{"formula": "CaRhTeO₆", "sg": "P-31c", "xc": "r²SCAN", "principal component of the electric field gradient at the tellurium site [×10²¹ V/m²]": 9.62, "η of the EFG at Te": 0.18, "principal component of the electric field gradient at the oxygen site [×10²¹ V/m²]": -12.1, "η of the EFG at O": 0.66, "magnitude of CQ(O) [MHz]": 7.49, "highest nuclear quadrupole resonance frequency of oxygen [MHz]": 2.10}
{"formula": "V₂CAs MAX phase", "xc": "r²SCAN", "principal component of the electric field gradient at the arsenic site [×10²¹ V/m²]": -9.68, "η of the EFG at As": 0.00, "magnitude of CQ(As) [MHz]": 72.8, "highest nuclear quadrupole resonance frequency of arsenic [MHz]": 36.4}
{"formula": "AgMoO₂(AsO₄)", "sg": "P2₁2₁2₁", "xc": "r²SCAN", "principal component of the electric field gradient at the arsenic site [×10²¹ V/m²]": -4.97, "η of the EFG at As": 0.23, "magnitude of CQ(As) [MHz]": 37.4, "highest nuclear quadrupole resonance frequency of arsenic [MHz]": 18.9}
{"formula": "Zr₂MoB₂", "sg": "P4/mbm", "xc": "r²SCAN", "principal component of the electric field gradient at the zirconium site [×10²¹ V/m²]": 3.82, "η of the EFG at Zr": 0.52, "magnitude of CQ(Zr) [MHz]": 16.2, "highest nuclear quadrupole resonance frequency of zirconium [MHz]": 4.65, "principal component of the electric field gradient at the molybdenum site [×10²¹ V/m²]": 9.70, "η of the EFG at Mo": 0.00}
{"formula": "Sr₂ZnRuO₅", "sg": "Cmc2₁", "xc": "r²SCAN", "principal component of the electric field gradient at the zinc site [×10²¹ V/m²]": 14.1, "η of the EFG at Zn": 0.17, "magnitude of CQ(Zn) [MHz]": 41.6, "highest nuclear quadrupole resonance frequency of zinc [MHz]": 12.4, "principal component of the electric field gradient at the ruthenium site [×10²¹ V/m²]": 7.41, "η of the EFG at Ru": 0.02}
{"formula": "Ce2MgN2Se2", "sg": "C2/m", "xc": "r²SCAN", "principal component of the electric field gradient at the cerium site [×10²¹ V/m²]": 21.4, "η of the EFG at Ce": 0.67, "principal component of the electric field gradient at the magnesium site [×10²¹ V/m²]": -3.74, "η of the EFG at Mg": 0.01, "magnitude of CQ(Mg) [MHz]": 18.0, "highest nuclear quadrupole resonance frequency of magnesium [MHz]": 5.40}
{"formula": "FeRu4Ir4", "sg": "I4/mmm", "xc": "r²SCAN", "principal component of the electric field gradient at the iron site [×10²¹ V/m²]": 0.51, "η of the EFG at Fe": 0.00, "principal component of the electric field gradient at the ruthenium site [×10²¹ V/m²]": 2.05, "magnitude of CQ(Ru) [MHz]": 22.8, "highest nuclear quadrupole resonance frequency of ruthenium [MHz]": 6.84}
{"formula": "Pd₄CuSn", "sg": "C2/m", "xc": "r²SCAN", "principal component of the electric field gradient at the copper site [×10²¹ V/m²]": 3.00, "η of the EFG at Cu": 0.86, "magnitude of CQ(Cu) [MHz]": 16.0, "highest nuclear quadrupole resonance frequency of copper [MHz]": 8.90, "principal component of the electric field gradient at the tin site [×10²¹ V/m²]": 4.18, "η of the EFG at Sn": 0.33}